{"formula": "Tl2B2Se7", "sg": "C2/c", "case": "at 600 K", "xc": "r2SCAN+rVV10", "upper cut-off frequency enclosing 50% of the integrated spectral thermal conductivity κ(ω) for 100 nm grains [cm^-1]": 21, "upper cut-off frequency enclosing 90% of the integrated spectral thermal conductivity κ(ω) for 100 nm grains [cm^-1]": 125}
{"formula": "manganese chromium oxide (Mn5CrO12)", "sg": "C2/m", "case": "at 600 K", "xc": "r2SCAN+U+rVV10", "upper cut-off frequency enclosing 50% of the integrated spectral thermal conductivity κ(ω) for 100 nm grains [cm^-1]": 172, "upper cut-off frequency enclosing 90% of the integrated spectral thermal conductivity κ(ω) for 100 nm grains [cm^-1]": 356}
{"formula": "Os-Ga compound OsGa3", "sg": "P4_2/mnm", "case": "at 600 K", "xc": "DFT-r2SCAN", "upper cut-off frequency enclosing 50% of the integrated spectral thermal conductivity κ(ω) for 100 nm grains [cm^-1]": 61, "upper cut-off frequency enclosing 90% of the integrated spectral thermal conductivity κ(ω) for 100 nm grains [cm^-1]": 132}
{"formula": "copper nickel iridium oxide (CuNi2IrO6)", "sg": "R3", "case": "at 300 K", "xc": "r2SCAN+U", "upper cut-off frequency enclosing 50% of the integrated spectral thermal conductivity κ(ω) for 100 nm grains [cm^-1]": 87, "upper cut-off frequency enclosing 90% of the integrated spectral thermal conductivity κ(ω) for 100 nm grains [cm^-1]": 193}
{"formula": "hexagonal Y2O2S", "case": "at 600 K", "xc": "DFT-r2SCAN", "upper cut-off frequency enclosing 50% of the integrated spectral thermal conductivity κ(ω) for 100 nm grains [cm^-1]": 107, "upper cut-off frequency enclosing 90% of the integrated spectral thermal conductivity κ(ω) for 100 nm grains [cm^-1]": 225}
{"formula": "indium molybdenum oxide (In2MoO6)", "sg": "P4_2/mnm", "case": "at 300 K", "xc": "DFT-r2SCAN", "upper cut-off frequency enclosing 50% of the integrated spectral thermal conductivity κ(ω) for 100 nm grains [cm^-1]": 99, "upper cut-off frequency enclosing 90% of the integrated spectral thermal conductivity κ(ω) for 100 nm grains [cm^-1]": 202}
{"formula": "magnesium tin silicide (Mg4SnSi)", "sg": "R-3m", "case": "at 300 K", "xc": "DFT-r2SCAN", "upper cut-off frequency enclosing 50% of the integrated spectral thermal conductivity κ(ω) for 100 nm grains [cm^-1]": 80, "upper cut-off frequency enclosing 90% of the integrated spectral thermal conductivity κ(ω) for 100 nm grains [cm^-1]": 218}
{"formula": "BeB2C2", "sg": "Pmmn", "case": "at 300 K", "xc": "DFT-r2SCAN", "upper cut-off frequency enclosing 50% of the integrated spectral thermal conductivity κ(ω) for 100 nm grains [cm^-1]": 265, "upper cut-off frequency enclosing 90% of the integrated spectral thermal conductivity κ(ω) for 100 nm grains [cm^-1]": 604}